Simulation summary

compound & space group & theory & result \\
\hline
YbAl2 & Fd-3m & optB86b-vdW & unit cell volume 478.3 Å³; number of atoms in the cell 24 \\
MnNb2O6 & R3 & r2SCAN+U & unit cell volume (hexagonal axes) 341.6 Å³; number of atoms in the cell 27 \\
Sc2Te2Se & Fddd & r2SCAN+rVV10 & unit cell volume 2218 Å³; number of atoms in the cell 80; volume per atom 27.73 Å³ \\
BaAl2SnO6 & P4/mmm & SevenNet-l3i5 (machine-learned potential) & unit cell volume (10 atoms) 112.4 Å³ \\
W2MoS6 & Cm & PET-MAD-S 1.6+D3(BJ) (machine-learned potential) & unit cell volume (18 atoms) 320.5 Å³; volume per atom 17.81 Å³ \\
NiSbSn & R-3m & DFT (PBEsol) & unit cell volume (hexagonal axes) 368.3 Å³; number of atoms in the cell 18 \\
SnSiGe2 & Pmm2 & DFT-LDA & unit cell volume 78.36 Å³; number of formula units Z 1; volume per atom 19.59 Å³ \\
InSbSe3 & Cc & DFT (PBEsol) & unit cell volume (20 atoms) 548.7 Å³; volume per atom 27.43 Å³ \\
TaSn3SSe7 & P3m1 & HSE06+D3(BJ) & unit cell volume (Z = 1) 277.7 Å³ \\
PbLa2TiO6 & P21/c & SevenNet-l3i5 (machine-learned potential) & unit cell volume 300.7 Å³; number of formula units Z 2 \\
ScGaN2 & P3m1 & DFT (r2SCAN) & unit cell volume 51.96 Å³; number of formula units Z 1; volume per atom 12.99 Å³ \\
Sr2NbZrO6 & P4/mmm & DFT (PBE) & unit cell volume 139.5 Å³; number of atoms in the cell 10; volume per atom 13.95 Å³ \\
Mg4HgS5 & R3m & r2SCAN+rVV10 & unit cell volume (hexagonal axes) 693.3 Å³; number of formula units Z 3; volume per atom 23.11 Å³ \\
VPt2 & I4/mmm & DFT (r2SCAN) & unit cell volume 88.42 Å³; number of atoms in the cell 6 \\
NbMo3SSe7 & Pm & vdW-DF2 & unit cell volume (12 atoms) 280.4 Å³ \\
Sc4C3 & Pm-3m & r2SCAN+rVV10 & unit cell volume 100.5 Å³; number of formula units Z 1 \\
B2 AuZn & - & DFT (PBE) & unit cell volume 32.33 Å³; number of atoms in the cell 2; volume per atom 16.17 Å³ \\
Cs6OTe2 & P-3m1 & r2SCAN+D3(BJ) & unit cell volume 376.4 Å³; number of atoms in the cell 9 \\
Li3CuF6 & P21/c & SevenNet-0 (machine-learned potential) & unit cell volume (20 atoms) 200.6 Å³; volume per atom 10.03 Å³ \\
Ga4SnSb2Se & I-42m & hybrid DFT (HSE06) & unit cell volume (16 atoms) 447.8 Å³ \\
Ga4P3Sb & I-42m & PET-OMat-S (machine-learned potential) & unit cell volume 366.1 Å³; number of formula units Z 2 \\
Na2ZnH2O & Cmc21 & DFT (r2SCAN) & unit cell volume (Z = 4) 321.4 Å³; volume per atom 13.39 Å³ \\
Hf2TeSe & P-6m2 & AM05 & unit cell volume 81.52 Å³; number of formula units Z 1 \\
LiYSc4S8 & R3m & DFT (r2SCAN) & unit cell volume (hexagonal axes) 945.0 Å³; number of formula units Z 3; volume per atom 22.50 Å³ \\